TiNbGa2 (P4/mmm) / DFT-PBEsol / lowest Γ-point phonon frequency excluding acoustic modes (imaginary reported as negative) 159.1 1/cm / 300 K lattice-scattering resistivity in the basal plane 17.31 μΩ-cm / phonon-limited resistivity along the c axis at 300 K 18.79 μΩ-cm / λep 0.450 / electron MFP at 300 K 7.407 nm
HfY2P3 (No. 164) / DFT-PBEsol / lowest Γ-point phonon frequency excluding acoustic modes (imaginary reported as negative) 100.5 1/cm / 300 K lattice-scattering resistivity in the basal plane 18.01 μΩ-cm / phonon-limited resistivity along the c axis at 300 K 28.45 μΩ-cm / λep 0.251 / electron MFP at 300 K 10.90 nm
Ti7GaN2 (Fm-3m) / DFT-PBEsol / lowest Γ-point phonon frequency excluding acoustic modes (imaginary reported as negative) 76.67 1/cm
ThAgLiCs2O4 (No. 8) / MACE-MPA-0 (machine-learned potential) / lowest Γ-point phonon frequency excluding acoustic modes (imaginary reported as negative) 41.78 1/cm